We ran r2SCAN+rVV10 with HSE06 band edges on a ZnS(110) [F-43m]/InGaN2(100) [Pmc21] [wurtzite (11-20)] stack and found that its valence offset (film less substrate) is -0.29 eV and its conduction offset (film less substrate) is 1.52 eV.
When Ca3CoScO6 [R-3c] is calculated with r2SCAN+U, the highest polar longitudinal frequency is 674 cm-1.
We ran r2SCAN meta-GGA on CsKNaI3 [C2/m] and found that its electron effective mass is 0.34 electron masses.
When MgH10As4O16 [P-1] is calculated with r2SCAN+rVV10, the energy above hull is 10 meV/atom, the cohesive energy is 4.01 eV/atom and the density is 3.10 g/cm³.
When GaGe2Si [I-42d] is calculated with r2SCAN meta-GGA, the interband ε2 (3 eV) is 6.6 and the interband ε2 (5 eV) is 12.
We ran r2SCAN meta-GGA on Zr3Bi2Te [Cmcm] and found that its mean Bader charge (Zr) is 1.14 e, its mean Bader charge (Bi) is -1.03 e and its mean Bader charge (Te) is -1.37 e.
When C on N's site in h-BN [P63/mmc] is calculated with HSE06 hybrid DFT, the net spin moment (charge +1) is 0 μB, the net spin moment (charge 0) is 1 μB and the net spin moment (charge -1) is 0 μB.
We ran r2SCAN meta-GGA on SrGa2S4 [Cccm] (300 K) and found that its lattice thermal conductivity is 3.8 W/(m K), its isotopically pure lattice thermal conductivity is 3.9 W/(m K), its lattice thermal conductivity in 100 nm grains is 2.6 W/(m K), its lattice thermal diffusivity is 2.4 mm²/s, its isochoric heat capacity is 1.57 MJ/(m³ K) and its heat capacity weighted anharmonic linewidth percent of frequency is 2.2.
When Pd2SnSe3 [P-3m1] is calculated with r2SCAN meta-GGA, the absorption of a small sphere in water (400 to 700 nm) is 17 μm²/μm³ and the absorption of a small sphere in water (700 to 1350 nm) is 6.3 μm²/μm³.
When Er3Fe4Ge4 [Immm] is calculated with r2SCAN meta-GGA, the nearest neighbours (Fe–Fe) is 2.41 Å, the nearest neighbours (Fe–Ge) is 2.48 Å and the nearest neighbours (Er–Ge) is 2.90 Å.
When AuSbO3 [C2/m] is calculated with r2SCAN meta-GGA, the nearest neighbours (Sb–O) is 1.96 Å and the nearest neighbours (Au–O) is 2.05 Å.
We ran r2SCAN+rVV10 on CuPd2Te6 [P-31m] and found that its layer thickness between outermost nuclei is 3.02 Å, its layer strain when freed is -5.2 %, its layer spacing in the crystal is 5.14 Å and its shortest contact between layers is 3.32 Å.